{"compound": "monoclinic Na3Mn2ZrSe6", "space_group": "C2/m, No. 12", "method": "r2SCAN", "nearest neighbours (Mn–Se) [Å]": 2.63, "nearest neighbours (Zr–Se) [Å]": 2.68, "nearest neighbours (Na–Se) [Å]": 2.96}
{"compound": "tetragonal Zr8Rh3Cu", "space_group": "P4/mmm, No. 123", "method": "r2SCAN", "nearest neighbours (Zr–Rh) [Å]": 2.84, "nearest neighbours (Zr–Cu) [Å]": 2.88}
{"compound": "La6Au5Sn", "space_group": "Cmmm", "method": "r2SCAN", "nearest neighbours (La–Au) [Å]": 3.24, "nearest neighbours (La–Sn) [Å]": 3.33}
{"compound": "cubic TiVWCr", "space_group": "F-43m, No. 216", "method": "r2SCAN", "nearest neighbours (Ti–Cr) [Å]": 2.65, "nearest neighbours (Ti–V) [Å]": 2.65, "nearest neighbours (V–W) [Å]": 2.65}
{"compound": "tetragonal VPd12Bi3", "space_group": "P4/mmm, No. 123", "method": "r2SCAN", "nearest neighbours (Pd–Pd) [Å]": 2.74, "nearest neighbours (V–Pd) [Å]": 2.74, "nearest neighbours (Pd–Bi) [Å]": 2.86}
{"compound": "TlCaBiO4", "space_group": "Imma", "method": "r2SCAN", "nearest neighbours (Ca–O) [Å]": 2.25, "nearest neighbours (Tl–O) [Å]": 2.30, "nearest neighbours (Bi–O) [Å]": 2.38}
{"compound": "tetragonal Ta5Mo4Mn", "space_group": "P4/mmm, No. 123", "method": "r2SCAN", "nearest neighbours (Ta–Mn) [Å]": 2.70, "nearest neighbours (Ta–Mo) [Å]": 2.77}
{"compound": "tetragonal GdCo2Ge2", "space_group": "I4/mmm, No. 139", "method": "r2SCAN", "nearest neighbours (Co–Ge) [Å]": 2.32, "nearest neighbours (Gd–Ge) [Å]": 3.08}
{"compound": "monoclinic C6H8CdN10S2", "space_group": "P21/c, No. 14", "method": "r2SCAN+rVV10", "nearest neighbours (N–H) [Å]": 1.02, "nearest neighbours (C–H) [Å]": 1.08, "nearest neighbours (C–N) [Å]": 1.18, "nearest neighbours (C–S) [Å]": 1.63, "nearest neighbours (Cd–N) [Å]": 2.28}
{"compound": "rhombohedral BiSb3", "space_group": "R-3m, No. 166", "method": "r2SCAN+rVV10", "nearest neighbours (Sb–Sb) [Å]": 2.91, "nearest neighbours (Bi–Sb) [Å]": 3.00}
{"compound": "monoclinic Y2Pt3Ga9", "space_group": "C2/c, No. 15", "method": "r2SCAN", "nearest neighbours (Pt–Ga) [Å]": 2.56, "nearest neighbours (Y–Ga) [Å]": 3.00}
{"compound": "triclinic Rh5Pt7", "space_group": "P-1, No. 2", "method": "r2SCAN", "nearest neighbours (Rh–Rh) [Å]": 2.72, "nearest neighbours (Pt–Pt) [Å]": 2.73, "nearest neighbours (Rh–Pt) [Å]": 2.73}